DFT results

| Crystal | Symmetry | Functional | Remark | Elastic constant (C11) [GPa] | Elastic constant (C12) [GPa] | Elastic constant (C13) [GPa] | Elastic constant (C33) [GPa] | Elastic constant (C44) [GPa] | Elastic constant (C66) [GPa] |
|---|---|---|---|---|---|---|---|---|---|
| Zn2Mg6Y | P4/mmm | r2SCAN | elastically unstable | 37.6 | 62.4 | 45.1 | 59.6 | 35.1 | 46.2 |